At the r²SCAN level, CrInZnS4 [Imma, orthorhombic] (at a temperature of 300 K) shows a lattice contribution to the thermal conductivity along a within one grain of size 100 nm of 4.2 W/mK, a lattice thermal conductivity along the b axis within a single 100 nm grain of 3.4 W/mK and an intragrain lattice thermal conductivity along c for a grain size of 100 nm of 3.1 W/mK.
According to r²SCAN, the (21-30) surface of Mg2Sn3O8 [P63mc] (ending in O over half a plane of O and Sn2O2) has an occupied surface-state energy relative to the VBM of 0.57 eV, an empty surface state depth below EC of 0.52 eV and an average surface stress (fxx + fyy)/2 (positive in tension) of 0.9 N/m.
At the AMSET without the carriers' screening of phonons (r2SCAN's bands fitted to HSE06's, with spin-orbit coupling) level, In2TlKTe4 [I422, tetragonal] (temperature: 600, bands: hse06, carriers: electrons, doping: 19) shows an AMSET thermopower at n = 10¹⁹ cm⁻³ and T = 600 K of -362 uV/K, a peak n-type thermoelectric power factor S²σ at 600 K from AMSET of 16.5 μW/(cm K²), a maximum n-type power factor along the best axis at 600 K (AMSET) of 30.3 μW/(cm K²), an n-type power factor anisotropy at 600 K (AMSET, best-axis peak over worst-axis value at the same doping) of 3.2 and a maximum figure of merit zT under electron doping at 600 K using an assumed lattice thermal conductivity of 0.53.
At the HSE06 level, AlZnPS [R3m, rhombohedral] shows a calculated Eg^dir of 3.13 eV.
At the r2SCANh level, CrIn14Ge6S28 [P-1, triclinic] shows a mean atomic volume of 23 Å^3/atom.
At the r²SCAN level, ZrSi2 [Pnma] shows a zirconium 4d density of states at the Fermi energy per eV per zirconium atom of 0.17 and a silicon 3p density of states at the Fermi energy per eV per silicon atom of 0.090.
At the r²SCAN level, amorphous Fe65Hf19B16 (remark: a learned potential made the glass) shows a volumetric mass density of 9.50 g/cm³.
According to r2SCAN+U, FeSe4O10 [Pnc2, orthorhombic] has an average electron effective mass of 2.50 m_e.
At the r²SCAN level, a (111)-oriented surface of cubic Laves phase Mg2Gd (top layer Gd, then Mg) shows a vacuum work function of 3.2 eV.
According to r²SCAN, a neutral Ta vacancy (Vac_Ta) in C15 Laves phase V2Ta (under tantalum-rich conditions) has a formation energy without structural relaxation of 5.99 eV.
According to r²SCAN, CuUKS3 [Cmcm, orthorhombic] (+1.5% [001] uniaxial strain, lateral dimensions fixed) has a density of states within about 0.4 eV of the Fermi energy of 0.316 states/eV per atom, a spin polarization near the Fermi level of 99.99 % and a maximum atom-resolved spin moment of 2.081 μB.
According to r2SCAN with HSE06 band edges, Gd on Pb's site in Pb4Zr3TiO12 [P1] (site 1a at 0 0 0) (remark: further charges may be stable) has a number of unpaired non-4f electrons (q = +1) of 0.00 and a number of unpaired non-4f electrons (q = 0) of 1.
At the r²SCAN level, Zr5GaSn2 [I4/mcm] shows a mean atomic volume of 22 Å^3/atom.
At the r²SCAN level, Co3Si [Pm-3m] shows a min. optical phonon freq. at Γ (imag. as negative) of 196.2 1/cm.
At the r2SCAN with HSE06 band edges level, Na on the Mg site (Na_Mg) in MgNa4TeO6 [C2, monoclinic] (remark: further charges may be stable) shows a 0–0 transition energy for electron capture starting from charge state 0 of 2.80 eV, a relaxation energy for electron capture in charge state 0 of 1.33 eV, an average phonon energy ⟨ħω⟩ for electron trapping at a defect of charge 0 of 58 meV, a lower bound on the Huang–Rhys factor S for electron capture in charge state 0 of 23.2, a classical electron capture barrier ΔEb (initial charge 0) of 0.40 eV and an Eem (radiative e⁻ capture, initial charge 0) of 1.47 eV.
At the r2SCAN, intrinsic part, bands filled at 300 K level, Pt2ThLi2 [R-3m, rhombohedral] shows a r2SCAN spin Hall conductivity with spin polarization parallel to the spin current of 308 ħ/e S/cm and a spin-Hall conductivity (SHC) at the r²SCAN level of 645 ħ/e S/cm.